## tetragonal AcTeBr in P4/nmm, #129
HSE06 results
calculated least direct gap: 1.46 eV

## orthorhombic AgBiOS in Pmn2_1, #31
HSE06 results
calculated least direct gap: 1.85 eV
density: 8.31 g/cm³
energy above competing phases: 13 meV/atom

## orthorhombic KBa2NPo in Pmc2_1, #26
HSE06 results
calculated least direct gap: 0.91 eV

## monoclinic K2Fe2O5 in C2/m, #12
r2SCAN results
calculated least direct gap: 1.38 eV